Calculations on TaS3 [No. 12] (at 600 K) with r²SCAN+rVV10 (remark: metallic, and in good metals electrons carry most of the heat; the lattice part leaves out scattering by electrons, so may be too high) yield a single-grain lattice thermal conductivity κl (a axis, 100 nm grain) of 0.46 W m-1 K-1, a κL ∥ b (within one 100 nm grain) of 6.7 W m-1 K-1 and a c-axis κph within one 100 nm crystallite of 1.2 W m-1 K-1. With r²SCAN, we obtain for SmCuO2 [No. 166] (at 300 K) a single-grain lattice thermal conductivity κl (a axis, 100 nm grain) of 5.8 W m-1 K-1, a κL ∥ b (within one 100 nm grain) of 5.8 W m-1 K-1 and a c-axis κph within one 100 nm crystallite of 6.0 W m-1 K-1. Calculations on Au3SbS3 [No. 161] (at 300 K) with r²SCAN yield a single-grain lattice thermal conductivity κl (a axis, 100 nm grain) of 0.70 W m-1 K-1, a κL ∥ b (within one 100 nm grain) of 0.70 W m-1 K-1 and a c-axis κph within one 100 nm crystallite of 1.0 W m-1 K-1. Calculations on VF2 [P42/mnm] (at 300 K) with r²SCAN+U yield a single-grain lattice thermal conductivity κl (a axis, 100 nm grain) of 8.3 W m-1 K-1, a κL ∥ b (within one 100 nm grain) of 8.3 W m-1 K-1 and a c-axis κph within one 100 nm crystallite of 14 W m-1 K-1. Calculations on RbLa2NbO6 [No. 12] (at 600 K) with r²SCAN yield a single-grain lattice thermal conductivity κl (a axis, 100 nm grain) of 1.7 W m-1 K-1, a κL ∥ b (within one 100 nm grain) of 2.0 W m-1 K-1 and a c-axis κph within one 100 nm crystallite of 1.4 W m-1 K-1. Calculations on SrGa2S4 [No. 70] (at 300 K) with r²SCAN yield a single-grain lattice thermal conductivity κl (a axis, 100 nm grain) of 2.2 W m-1 K-1, a κL ∥ b (within one 100 nm grain) of 2.0 W m-1 K-1 and a c-axis κph within one 100 nm crystallite of 1.1 W m-1 K-1. Calculations on Ba2YAlS5 [No. 36] (at 300 K) with r²SCAN+rVV10 yield a single-grain lattice thermal conductivity κl (a axis, 100 nm grain) of 3.6 W m-1 K-1, a κL ∥ b (within one 100 nm grain) of 0.85 W m-1 K-1 and a c-axis κph within one 100 nm crystallite of 1.3 W m-1 K-1. Calculations on Ca2ZnBiAs [No. 11] (at 300 K) with r²SCAN+rVV10 yield a single-grain lattice thermal conductivity κl (a axis, 100 nm grain) of 0.85 W m-1 K-1, a κL ∥ b (within one 100 nm grain) of 1.8 W m-1 K-1 and a c-axis κph within one 100 nm crystallite of 0.68 W m-1 K-1. Calculations on BaSnOTe [No. 62] (at 300 K) with r²SCAN+rVV10 yield a single-grain lattice thermal conductivity κl (a axis, 100 nm grain) of 0.65 W m-1 K-1, a κL ∥ b (within one 100 nm grain) of 1.1 W m-1 K-1 and a c-axis κph within one 100 nm crystallite of 0.85 W m-1 K-1. Calculations on NiMnTi2O6 [No. 146] (at 300 K) with r²SCAN+U yield a single-grain lattice thermal conductivity κl (a axis, 100 nm grain) of 5.6 W m-1 K-1, a κL ∥ b (within one 100 nm grain) of 5.6 W m-1 K-1 and a c-axis κph within one 100 nm crystallite of 5.0 W m-1 K-1. With r²SCAN, we obtain for GaN [No. 136] (at 300 K) a single-grain lattice thermal conductivity κl (a axis, 100 nm grain) of 30 W m-1 K-1, a κL ∥ b (within one 100 nm grain) of 30 W m-1 K-1 and a c-axis κph within one 100 nm crystallite of 48 W m-1 K-1. With r²SCAN+rVV10, we obtain for K2PdP2 [Cmcm] (at 300 K) a single-grain lattice thermal conductivity κl (a axis, 100 nm grain) of 0.89 W m-1 K-1, a κL ∥ b (within one 100 nm grain) of 0.68 W m-1 K-1 and a c-axis κph within one 100 nm crystallite of 1.4 W m-1 K-1. With r²SCAN, we obtain for Mg2Al3CrS8 [R-3m] (at 600 K) a single-grain lattice thermal conductivity κl (a axis, 100 nm grain) of 3.9 W m-1 K-1, a κL ∥ b (within one 100 nm grain) of 3.9 W m-1 K-1 and a c-axis κph within one 100 nm crystallite of 4.3 W m-1 K-1. With r²SCAN, we obtain for Cs2Ni3S4 [Fmmm] (at 600 K) a single-grain lattice thermal conductivity κl (a axis, 100 nm grain) of 1.9 W m-1 K-1, a κL ∥ b (within one 100 nm grain) of 1.7 W m-1 K-1 and a c-axis κph within one 100 nm crystallite of 0.21 W m-1 K-1. Calculations on NiFe2(PO4)3 [No. 167] (at 600 K) with r²SCAN+U (remark: metallic, and in good metals electrons carry most of the heat; the lattice part leaves out scattering by electrons, so may be too high) yield a single-grain lattice thermal conductivity κl (a axis, 100 nm grain) of 1.4 W m-1 K-1, a κL ∥ b (within one 100 nm grain) of 1.4 W m-1 K-1 and a c-axis κph within one 100 nm crystallite of 1.3 W m-1 K-1. Calculations on BaCe2O4 [No. 62] (at 300 K) with r²SCAN+U yield a single-grain lattice thermal conductivity κl (a axis, 100 nm grain) of 1.5 W m-1 K-1, a κL ∥ b (within one 100 nm grain) of 3.3 W m-1 K-1 and a c-axis κph within one 100 nm crystallite of 1.4 W m-1 K-1. Calculations on Na2CoS2 [No. 72] (at 300 K) with r²SCAN yield a single-grain lattice thermal conductivity κl (a axis, 100 nm grain) of 1.6 W m-1 K-1, a κL ∥ b (within one 100 nm grain) of 1.0 W m-1 K-1 and a c-axis κph within one 100 nm crystallite of 1.5 W m-1 K-1. With r²SCAN+rVV10, we obtain for LaScTe3 [No. 62] (at 600 K) a single-grain lattice thermal conductivity κl (a axis, 100 nm grain) of 0.74 W m-1 K-1, a κL ∥ b (within one 100 nm grain) of 0.59 W m-1 K-1 and a c-axis κph within one 100 nm crystallite of 0.49 W m-1 K-1. With r²SCAN+rVV10, we obtain for MgGa2Te4 [No. 121] (at 300 K) a single-grain lattice thermal conductivity κl (a axis, 100 nm grain) of 5.0 W m-1 K-1, a κL ∥ b (within one 100 nm grain) of 5.0 W m-1 K-1 and a c-axis κph within one 100 nm crystallite of 1.7 W m-1 K-1. Calculations on La2NTeF [No. 119] (at 300 K) with r²SCAN yield a single-grain lattice thermal conductivity κl (a axis, 100 nm grain) of 4.0 W m-1 K-1, a κL ∥ b (within one 100 nm grain) of 4.0 W m-1 K-1 and a c-axis κph within one 100 nm crystallite of 1.3 W m-1 K-1. With r²SCAN, we obtain for Ba3B6O11(OH)2 [No. 7] (at 300 K) a single-grain lattice thermal conductivity κl (a axis, 100 nm grain) of 2.1 W m-1 K-1, a κL ∥ b (within one 100 nm grain) of 0.82 W m-1 K-1 and a c-axis κph within one 100 nm crystallite of 0.71 W m-1 K-1. With r²SCAN, we obtain for Cu2HfTe2Se [C2/m] (at 300 K) a single-grain lattice thermal conductivity κl (a axis, 100 nm grain) of 1.1 W m-1 K-1, a κL ∥ b (within one 100 nm grain) of 2.4 W m-1 K-1 and a c-axis κph within one 100 nm crystallite of 0.85 W m-1 K-1. With r²SCAN+U, we obtain for CrSnO4 [No. 12] (at 600 K) a single-grain lattice thermal conductivity κl (a axis, 100 nm grain) of 6.4 W m-1 K-1, a κL ∥ b (within one 100 nm grain) of 8.6 W m-1 K-1 and a c-axis κph within one 100 nm crystallite of 12 W m-1 K-1. Calculations on Ba2FeO3F [No. 129] (at 300 K) with r²SCAN+U yield a single-grain lattice thermal conductivity κl (a axis, 100 nm grain) of 3.9 W m-1 K-1, a κL ∥ b (within one 100 nm grain) of 3.9 W m-1 K-1 and a c-axis κph within one 100 nm crystallite of 1.3 W m-1 K-1.